r2SCAN+rVV10 gives the (101) surface of monoclinic ordered Mg0.5Cd0.5Te0.25Se0.75 (C2, monoclinic) (Mg-terminated, with Cd2TeSe3 beneath) an outward shift δz of outer Mg atoms with respect to mid-slab of -0.51 Å.